Calculated properties

| Formula | Space group | Method | Magnetization M [μB per atom] |
|---|---|---|---|
| tetragonal Sc2VRh5B2 | P4/mbm | r²SCAN | 0.00 |
| SrMnF6 | R-3m | AM05 | 0.38 |